DFT results

| compound | space group | theory | remark | result |
|---|---|---|---|---|
| tetragonal Cu2ZnSiTe4 (001) covered by cubic LaMg2 (100) | - | r2SCAN+rVV10 | this method failed a lab check: work of separation | work per unit area to separate the interface into two free surfaces 1.97 J m-2 |
| SrAg4Ge2 | Cmmm | r2SCAN | - | enthalpy of formation -0.22 eV atom⁻¹ |
| In3VSe4 | I-43m | r2SCAN+SOC | - | enthalpy of formation -0.54 eV atom⁻¹ |
| Sr3LaV2O8 | Amm2 | r2SCAN+U | - | Pugh's ratio B/G 1.79; speed of sound (longitudinal) 6.69 km s⁻¹; transverse acoustic velocity 3.78 km s⁻¹; average elastic wave velocity v_m 4.21 km s⁻¹; characteristic Debye temperature Θ 528 K; lower limit of lattice thermal conductivity 1.4 W m-1 K-1 |
| Ti2MoIr | P4/mmm | r2SCAN | - | average QTAIM atomic volume of Ti 9.4 Å3; average QTAIM atomic volume of Mo 18.7 Å3; average QTAIM atomic volume of Ir 22.8 Å3 |
| hexagonal Si3N4 (10-10) covered by orthorhombic Ir2Si (100) | - | r2SCAN+rVV10 | - | shortest distance across the interface 2.02 Å; interfacial dipole shift -1.46 eV |
| Nb3CuAu2Zn6 | Cmmm | vdW-DF-cx | - | V/N 15.1 A^3/atom |
| RbIn4I5 | I4/m | PET-OMAD-S (machine-learned potential) | - | V/N 40.9 A^3/atom |